DFT results

- Ag$_{2}$SiSe$_{3}$ in Cmc2$_{1}$, No. 36, mobile holes (h⁺): r2SCAN + SOC (remark: The undoped crystal's own electrons and holes change the coefficient by 10 μV/K or more up to 10¹⁸ per cm³ at 900 K, and the second set's often at heavier doping and lower temperature too. Those values hang on the gap, and on giving electrons and holes the same relaxation time. r2SCAN usually makes a gap too narrow. HSE06 gives these bands a gap of 1.47 eV) maximum power factor divided by relaxation time at 600 K with a Seebeck coefficient magnitude of at least 100 μV/K 15 ×10¹⁰ W/(m K² s)
- CaZrO$_{3}$ (calcium zirconate) in Cmcm, No. 63, electrons as charge carriers: HSE06 + SOC maximum PF/τ at 300 K 4.6 ×10¹⁰ W/(m K² s), maximum PF/τ at 600 K 17 ×10¹⁰ W/(m K² s), maximum PF/τ at 900 K 34 ×10¹⁰ W/(m K² s)
- SrAl$_{4}$O$_{7}$ (strontium dialuminate) in Pmn2$_{1}$, No. 31, electrons as charge carriers: HSE06 + SOC maximum PF/τ at 300 K 2.7 ×10¹⁰ W/(m K² s), maximum PF/τ at 600 K 7.7 ×10¹⁰ W/(m K² s), maximum PF/τ at 900 K 14 ×10¹⁰ W/(m K² s)
- CuBO$_{2}$ in I$\bar{4}$2d, No. 122, mobile holes (h⁺): r2SCAN + SOC (remark: The undoped crystal's own electrons and holes change the coefficient by 10 μV/K or more up to 10¹⁹ per cm³ at 900 K, and the second set's often at heavier doping and lower temperature too. Those values, of which some even have their sign reversed, hang on the gap, and on giving electrons and holes the same relaxation time. r2SCAN usually makes a gap too narrow. HSE06 gives these bands a gap of 2.85 eV; The holes are so heavy that they may hop rather than move in bands, which the calculation assumes) maximum PF/τ at 300 K 16 ×10¹⁰ W/(m K² s), maximum PF/τ at 600 K 15 ×10¹⁰ W/(m K² s), maximum PF/τ at 900 K 12 ×10¹⁰ W/(m K² s)
- ThGeSe in I4/mmm, electrons: r2SCAN + SOC (remark: The undoped crystal's own electrons and holes change the coefficient by 10 μV/K or more up to 10²¹ per cm³ at 300 K, up to 10²¹ at 600 K and up to 10²¹ at 900 K, and the second set's often at heavier doping and lower temperature too. Those values, of which some even have their sign reversed, hang on the overlap, and on giving electrons and holes the same relaxation time. r2SCAN can close a real gap) maximum PF/τ at 300 K 51 ×10¹⁰ W/(m K² s), maximum PF/τ at 600 K 44 ×10¹⁰ W/(m K² s)
- PbFCl-type yttrium fluorosulfide, electrons as charge carriers: HSE06 + SOC maximum PF/τ at 300 K 3.1 ×10¹⁰ W/(m K² s), maximum PF/τ at 600 K 8.6 ×10¹⁰ W/(m K² s), maximum PF/τ at 900 K 16 ×10¹⁰ W/(m K² s)
- Mg$_{2}$Pt$_{3}$O$_{8}$ in C2/m, No. 12, mobile holes (h⁺): r2SCAN + SOC maximum PF/τ at 300 K 11 ×10¹⁰ W/(m K² s), maximum PF/τ at 600 K 20 ×10¹⁰ W/(m K² s), maximum PF/τ at 900 K 25 ×10¹⁰ W/(m K² s)
- Ag2Al2SeS3 in C2, electrons: HSE06 + SOC maximum PF/τ at 300 K 1.9 ×10¹⁰ W/(m K² s), maximum PF/τ at 600 K 5.3 ×10¹⁰ W/(m K² s), maximum PF/τ at 900 K 9.5 ×10¹⁰ W/(m K² s)
- AgMg2GaS4 in I-42m, holes: r2SCAN + SOC maximum PF/τ at 300 K 19 ×10¹⁰ W/(m K² s), maximum PF/τ at 600 K 28 ×10¹⁰ W/(m K² s), maximum PF/τ at 900 K 33 ×10¹⁰ W/(m K² s)
- double perovskite Ca$_{2}$InNbO$_{6}$, electrons as charge carriers: r2SCAN + SOC maximum PF/τ at 300 K 8.5 ×10¹⁰ W/(m K² s), maximum PF/τ at 600 K 20 ×10¹⁰ W/(m K² s), maximum PF/τ at 900 K 24 ×10¹⁰ W/(m K² s)
- Sr$_{2}$GeF$_{8}$ in C2/m, No. 12, mobile holes (h⁺): r2SCAN + SOC maximum PF/τ at 300 K 14 ×10¹⁰ W/(m K² s), maximum PF/τ at 600 K 15 ×10¹⁰ W/(m K² s), maximum PF/τ at 900 K 16 ×10¹⁰ W/(m K² s)
- IrBiP in P21/c, electrons: r2SCAN + SOC (remark: The undoped crystal's own electrons and holes change the coefficient by 10 μV/K or more up to 10¹⁸ per cm³ at 300 K, up to 10¹⁹ at 600 K and up to 10²⁰ at 900 K, and the second set's often at heavier doping and lower temperature too. Those values, of which some even have their sign reversed, hang on the gap, and on giving electrons and holes the same relaxation time. r2SCAN usually makes a gap too narrow. HSE06 gives these bands a gap of 0.44 eV) maximum power factor divided by relaxation time at 300 K with a Seebeck coefficient magnitude of at least 100 μV/K 7.5 ×10¹⁰ W/(m K² s), maximum power factor divided by relaxation time at 600 K with a Seebeck coefficient magnitude of at least 100 μV/K 25 ×10¹⁰ W/(m K² s)
- In$_{7}$RhGeO$_{8}$ in F$\bar{4}$3m, No. 216, mobile holes (h⁺): HSE06 + SOC maximum PF/τ at 300 K 34 ×10¹⁰ W/(m K² s), maximum PF/τ at 600 K 41 ×10¹⁰ W/(m K² s), maximum PF/τ at 900 K 41 ×10¹⁰ W/(m K² s)
- AgAl$_{5}$Se$_{8}$ in P$\bar{4}$2m, No. 111, mobile holes (h⁺): r2SCAN + SOC maximum PF/τ at 300 K 18 ×10¹⁰ W/(m K² s), maximum PF/τ at 600 K 35 ×10¹⁰ W/(m K² s), maximum PF/τ at 900 K 49 ×10¹⁰ W/(m K² s)
- Na2UO4 in Pbam, holes: r2SCAN + SOC maximum PF/τ at 300 K 6.6 ×10¹⁰ W/(m K² s), maximum PF/τ at 600 K 14 ×10¹⁰ W/(m K² s), maximum PF/τ at 900 K 18 ×10¹⁰ W/(m K² s)
- RbSbBrF$_{3}$ in P$\bar{1}$, No. 2, mobile holes (h⁺): HSE06 + SOC (remark: The holes are so heavy that they may hop rather than move in bands, which the calculation assumes) maximum PF/τ at 300 K 10 ×10¹⁰ W/(m K² s), maximum PF/τ at 600 K 11 ×10¹⁰ W/(m K² s), maximum PF/τ at 900 K 11 ×10¹⁰ W/(m K² s)
- ZnSnSbP in Cc, No. 9, mobile holes (h⁺): HSE06 + SOC maximum PF/τ at 300 K 5.2 ×10¹⁰ W/(m K² s), maximum PF/τ at 600 K 20 ×10¹⁰ W/(m K² s), maximum PF/τ at 900 K 41 ×10¹⁰ W/(m K² s)
- As$_{2}$Te$_{2}$S in P$\bar{1}$, No. 2, mobile holes (h⁺): HSE06 + SOC maximum PF/τ at 300 K 5.4 ×10¹⁰ W/(m K² s), maximum PF/τ at 600 K 13 ×10¹⁰ W/(m K² s), maximum PF/τ at 900 K 20 ×10¹⁰ W/(m K² s)
- PbZrO$_{3}$ (lead zirconate) in P2$_{1}$/c, No. 14, electrons as charge carriers: HSE06 + SOC maximum PF/τ at 300 K 14 ×10¹⁰ W/(m K² s), maximum PF/τ at 600 K 28 ×10¹⁰ W/(m K² s), maximum PF/τ at 900 K 37 ×10¹⁰ W/(m K² s)
- Ba$_{4}$SnF$_{10}$ in I4/m, No. 87, electrons as charge carriers: HSE06 + SOC maximum PF/τ at 300 K 8.5 ×10¹⁰ W/(m K² s), maximum PF/τ at 600 K 11 ×10¹⁰ W/(m K² s), maximum PF/τ at 900 K 9.5 ×10¹⁰ W/(m K² s)
- AlZrSbO$_{6}$ in P4$_{2}$nm, No. 102, electrons as charge carriers: r2SCAN + SOC maximum PF/τ at 300 K 4.8 ×10¹⁰ W/(m K² s), maximum PF/τ at 600 K 15 ×10¹⁰ W/(m K² s), maximum PF/τ at 900 K 27 ×10¹⁰ W/(m K² s)
- KCdCl$_{3}$ (potassium cadmium trichloride) in Pnma, No. 62, mobile holes (h⁺): HSE06 + SOC maximum PF/τ at 300 K 18 ×10¹⁰ W/(m K² s), maximum PF/τ at 600 K 25 ×10¹⁰ W/(m K² s), maximum PF/τ at 900 K 27 ×10¹⁰ W/(m K² s)
- NaCl-type rubidium iodide, electrons as charge carriers: HSE06 + SOC maximum PF/τ at 300 K 2.4 ×10¹⁰ W/(m K² s), maximum PF/τ at 600 K 6.5 ×10¹⁰ W/(m K² s), maximum PF/τ at 900 K 12 ×10¹⁰ W/(m K² s)
- CuInZrSe$_{2}$S in Cmcm, No. 63, electrons as charge carriers: r2SCAN + SOC (remark: The undoped crystal's own electrons and holes change the coefficient by 10 μV/K or more up to 10¹⁹ per cm³ at 600 K and up to 10¹⁹ at 900 K, and the second set's often at heavier doping and lower temperature too. Those values hang on the gap, and on giving electrons and holes the same relaxation time. r2SCAN usually makes a gap too narrow. HSE06 gives these bands a gap of 0.79 eV) maximum PF/τ at 300 K 19 ×10¹⁰ W/(m K² s), maximum PF/τ at 600 K 35 ×10¹⁰ W/(m K² s), maximum PF/τ at 900 K 46 ×10¹⁰ W/(m K² s)
- Zn$_{2}$GeF$_{6}$ in P$\bar{3}$1m, No. 162, mobile holes (h⁺): HSE06 + SOC maximum PF/τ at 300 K 8.4 ×10¹⁰ W/(m K² s), maximum PF/τ at 600 K 24 ×10¹⁰ W/(m K² s), maximum PF/τ at 900 K 41 ×10¹⁰ W/(m K² s)
- La$_{2}$ScTaO$_{7}$ in Imma, No. 74, mobile holes (h⁺): HSE06 + SOC maximum PF/τ at 300 K 12 ×10¹⁰ W/(m K² s), maximum PF/τ at 600 K 22 ×10¹⁰ W/(m K² s), maximum PF/τ at 900 K 25 ×10¹⁰ W/(m K² s)
- ZrMoO$_{5}$ in C2/c, No. 15, electrons as charge carriers: r2SCAN + SOC maximum power factor divided by relaxation time at 300 K with a Seebeck coefficient magnitude of at least 100 μV/K 6.2 ×10¹⁰ W/(m K² s)
- koechlinite (Bi$_{2}$MoO$_{6}$), mobile holes (h⁺): r2SCAN + SOC maximum PF/τ at 300 K 5.4 ×10¹⁰ W/(m K² s), maximum PF/τ at 600 K 11 ×10¹⁰ W/(m K² s), maximum PF/τ at 900 K 13 ×10¹⁰ W/(m K² s)
- Ag$_{2}$HgGeTe$_{3}$S in Cm, No. 8, electrons as charge carriers: HSE06 + SOC maximum PF/τ at 300 K 5.9 ×10¹⁰ W/(m K² s), maximum PF/τ at 600 K 20 ×10¹⁰ W/(m K² s), maximum PF/τ at 900 K 35 ×10¹⁰ W/(m K² s)
- AgAlTe2 in I-42d, electrons: HSE06 + SOC maximum power factor divided by relaxation time at 300 K with a Seebeck coefficient magnitude of at least 100 μV/K 1.5 ×10¹⁰ W/(m K² s), maximum power factor divided by relaxation time at 600 K with a Seebeck coefficient magnitude of at least 100 μV/K 4.0 ×10¹⁰ W/(m K² s)
- ordered ZnSn$_{0.5}$Ge$_{0.5}$N$_{2}$ in I$\bar{4}$, No. 82, mobile holes (h⁺): r2SCAN + SOC (remark: The undoped crystal's own electrons and holes change the coefficient by 10 μV/K or more up to 10¹⁸ per cm³ at 900 K, and the second set's often at heavier doping and lower temperature too. Those values hang on the gap, and on giving electrons and holes the same relaxation time. r2SCAN usually makes a gap too narrow. HSE06 gives these bands a gap of 2.03 eV) maximum PF/τ at 300 K 26 ×10¹⁰ W/(m K² s), maximum PF/τ at 600 K 65 ×10¹⁰ W/(m K² s), maximum PF/τ at 900 K 96 ×10¹⁰ W/(m K² s)
- MgCrO$_{4}$ (magnesium chromate) in C2/m, No. 12, mobile holes (h⁺): r2SCAN + SOC (remark: The holes are so heavy that they may hop rather than move in bands, which the calculation assumes) maximum PF/τ at 300 K 11 ×10¹⁰ W/(m K² s), maximum PF/τ at 600 K 12 ×10¹⁰ W/(m K² s), maximum PF/τ at 900 K 13 ×10¹⁰ W/(m K² s)